Calculated properties

compound  symmetry  theory  result
ZrTi5N4  C2/m  DFT (r2SCAN)  Im ε_inter at ħω = 3 eV 12; Im ε_inter at ħω = 5 eV 7.8
Ga7BN8  Cm  DFT (r2SCAN)  optical dielectric constant calculated with r2SCAN 5.44